Computed values

## CrNi2B4 [Immm]
DFT (r2SCAN) results
mean Cr Bader volume: 8.0 Å³
mean Ni Bader volume: 9.1 Å³
mean B Bader volume: 7.2 Å³